Simulation summary

Calculations on Pd5Ca in P6/mmm, hexagonal with DFT-r2SCAN yield an intrinsic resistivity at 300 K of 20 uOhm cm.

Calculations on Zr3NiO in Cmcm with DFT-r2SCAN yield an intrinsic resistivity at 300 K of 68 uOhm cm.

Calculations on Zr2Ga3 in Fdd2 with DFT-r2SCAN yield an intrinsic resistivity at 300 K of 40 uOhm cm.

Calculations on MoNbN in P31m, trigonal with DFT-r2SCAN yield an intrinsic resistivity at 300 K of 72 uOhm cm.

Calculations on Pt2MoO4 in C2/c with DFT-r2SCAN yield an intrinsic resistivity at 300 K of 9 uOhm cm.

Calculations on VW3C2Si2 in P3m1, trigonal (in the unit cell of W3TiC2Si2) with DFT-PBEsol yield an intrinsic resistivity at 300 K of 75 uOhm cm.

With DFT-r2SCAN, we obtain for TiNi3Zn2 in P4/mmm an intrinsic resistivity at 300 K of 15 uOhm cm.

Calculations on YZrB4 in Immm with DFT-r2SCAN yield an intrinsic resistivity at 300 K of 9 uOhm cm.

Calculations on HoNiGe3 in Cmmm with DFT-r2SCAN yield an intrinsic resistivity at 300 K of 29 uOhm cm.

With DFT-r2SCAN, we obtain for NiTaP in P63/mmc, hexagonal an intrinsic resistivity at 300 K of 91 uOhm cm.

With DFT-PBEsol, we obtain for LaScTe in P4/nmm an intrinsic resistivity at 300 K of 36 uOhm cm.